First-principles data

| Formula | Symmetry | Theory | Conventional cell volume (hexagonal axes, Z = 3) [Å³] |
|---|---|---|---|
| rhombohedral Bi2Se3 | R-3m | r2SCAN+D4 | 440.6 |